Calculated properties

When Fr2NiCrS4 [P-1] is calculated with r2SCAN+rVV10, the max. atomic-sphere spin moment ms is 1.82 Bohr magnetons. We ran r2SCAN on Cs₃IrLiO₄ [C2/c, No. 15] and found that its max. atomic-sphere spin moment ms is 1.18 Bohr magnetons, its avg. spin splitting (VBM − 1 eV to VBM) is 0.011 eV, its mean spin splitting ⟨ΔEs⟩ of the empty bands (lowest 1 eV) is 0.017 eV and its energy of the lowest competing magnetic order relative to the lowest altermagnetic order is 0.5 meV per magnetic atom. When MnPd₄Zn [C2/m, No. 12] is calculated with r2SCAN, the max. atomic-sphere spin moment ms is 4.08 Bohr magnetons. We ran r2SCAN on Fe₂Ge₃ [R3̄c, No. 167] and found that its max. atomic-sphere spin moment ms is 1.85 Bohr magnetons and its energy of the lowest competing magnetic order relative to the lowest altermagnetic order is -49 meV per magnetic atom. We ran r2SCAN on BaCoNiP2 [I-4m2] and found that its max. atomic-sphere spin moment ms is 1.27 Bohr magnetons. When Mn₇Zr₅ [P1̄, No. 2] is calculated with r2SCAN, the max. atomic-sphere spin moment ms is 3.41 Bohr magnetons. When K3USn2S6 [C2/m] is calculated with r2SCAN+rVV10, the max. atomic-sphere spin moment ms is 1.25 Bohr magnetons. When Mn₅Sn [Cmmm, No. 65] is calculated with r2SCAN, the max. atomic-sphere spin moment ms is 4.06 Bohr magnetons. We ran r2SCAN+rVV10 on ordered Na₁.₅Li₀.₅NpSe₃ [C2/m, No. 12] and found that its max. atomic-sphere spin moment ms is 3.04 Bohr magnetons. When CrF₆Ti [I4/mmm, No. 139] is calculated with r2SCAN+U, the max. atomic-sphere spin moment ms is 3.11 Bohr magnetons. When CFe₂Ga₂La [P4/mmm, No. 123] is calculated with r2SCAN, the max. atomic-sphere spin moment ms is 2.11 Bohr magnetons and the energy of the lowest competing magnetic order relative to the lowest altermagnetic order is -69 meV per magnetic atom. We ran r2SCAN on Co₂LaY [Pmc2₁, No. 26] and found that its max. atomic-sphere spin moment ms is 1.56 Bohr magnetons, its avg. spin splitting (VBM − 1 eV to VBM) is 0.045 eV, its mean spin splitting ⟨ΔEs⟩ of the empty bands (lowest 1 eV) is 0.035 eV, its max. current spin polarization P_max is 21 % and its energy of the lowest competing magnetic order relative to the lowest altermagnetic order is 6.9 meV per magnetic atom.